{"compound": "Cr₂Ti₃Hf₂N₇", "space_group": "R3m, No. 160", "method": "r2SCAN+rVV10", "volume of the conventional unit cell (hexagonal axes, 42 atoms) [Å³]": 414.5}
{"compound": "HfAu₆Ga", "space_group": "P4/mmm, No. 123", "method": "r²SCAN", "unit-cell volume [Å³]": 143.1, "number of atoms in the cell": 8}
{"compound": "RaSc₂O₂", "space_group": "I4/mmm, No. 139", "method": "r2SCAN+rVV10", "unit cell volume (10 atoms) [Å³]": 247.5}
{"compound": "MgCr2C", "space_group": "P63/mmc", "method": "r²SCAN", "volume of the unit cell (Z = 2) [Å³]": 107.0}
{"compound": "TiPdGe", "space_group": "P6̄2m, No. 189", "method": "r²SCAN", "cell volume V [Å³]": 139.9, "number of atoms in the cell": 9}
{"compound": "CaRh₂As₂", "space_group": "P4/nmm, No. 129", "method": "r²SCAN", "volume of the unit cell (10 atoms) [Å³]": 179.0}
{"compound": "NaCl-type YSe", "method": "optB88-vdW", "unit cell volume (8 atoms) [Å³]": 193.0}
{"compound": "CAsOF₇", "space_group": "Cm, No. 8", "method": "rev-vdW-DF2", "unit cell volume [Å³]": 280.4, "number of formula units Z": 2, "volume per atom [Å³]": 14.02}
{"compound": "TaBF₈", "space_group": "P2₁, No. 4", "method": "r2SCAN+rVV10", "volume of the conventional unit cell (20 atoms) [Å³]": 256.0}
{"compound": "EuC₂", "space_group": "I4/mmm, No. 139", "method": "GGA-PBEsol", "volume of the unit cell [Å³]": 93.04, "number of atoms in the cell": 6, "volume per atom [Å³]": 15.51}
{"compound": "HfTi2SiO8", "space_group": "Imm2", "method": "MACE-MPA-0 (machine-learned potential)", "conventional cell volume [Å³]": 250.7, "number of formula units Z": 2, "volume per atom [Å³]": 10.44}
{"compound": "Al₂MoO₅", "space_group": "Pnnm, No. 58", "method": "r²SCAN", "conventional cell volume [Å³]": 376.3, "number of atoms in the cell": 32}
{"compound": "Pd₄Si", "space_group": "Cmmm, No. 65", "method": "r²SCAN", "cell volume V (10 atoms) [Å³]": 151.5}
{"compound": "Y₃Ge₇", "space_group": "Cmmm, No. 65", "method": "PET-OMat-S (machine-learned potential)", "unit-cell volume [Å³]": 417.5, "number of formula units Z": 2}
{"compound": "SrBaSSe", "space_group": "R3m, No. 160", "method": "AM05", "unit-cell volume (hexagonal axes, 12 atoms) [Å³]": 376.4}
{"compound": "Mn2GeO4", "space_group": "Pnma", "method": "r2SCAN+U", "volume of the unit cell [Å³]": 342.4, "number of formula units Z": 4}
{"compound": "clausthalite (PbSe)", "method": "r²SCAN", "volume of the unit cell (8 atoms) [Å³]": 234.0, "volume per atom [Å³]": 29.25}
{"compound": "δ-TiCu", "method": "r²SCAN", "unit-cell volume (Z = 1) [Å³]": 28.04, "volume per atom [Å³]": 14.02}
{"compound": "CO2", "space_group": "P42/mnm", "method": "r2SCAN+rVV10", "volume of the conventional unit cell [Å³]": 80.94, "number of formula units Z": 2}
{"compound": "Ag₂Pd₂SnSb", "space_group": "P4mm, No. 99", "method": "HSE", "conventional cell volume (Z = 1) [Å³]": 113.1, "volume per atom [Å³]": 18.85}
{"compound": "CuInGeSe₄", "space_group": "I4̄, No. 82", "method": "r2SCAN+rVV10", "unit cell volume (14 atoms) [Å³]": 351.5}
{"compound": "GaTaO₄", "space_group": "Immm, No. 71", "method": "HSE", "unit-cell volume [Å³]": 522.5, "number of formula units Z": 8, "volume per atom [Å³]": 10.89}
{"compound": "SrZrV₂O₈", "space_group": "C2/m, No. 12", "method": "PBE+U", "unit cell volume [Å³]": 389.5, "number of formula units Z": 2}
{"compound": "Kr", "space_group": "Fm-3m", "method": "r2SCAN+D3(BJ)", "volume of the unit cell (4 atoms) [Å³]": 185.3, "volume per atom [Å³]": 46.32}